First-principles data

At the GGA-PBE level, In4GaSb2As3 (Cm) (remark: doubtful: it includes the strain energy of another functional's geometry) shows an E_mix (ref. In4GaSb5 and In4GaAs5, both Imm2) of 9.492 meV per atom.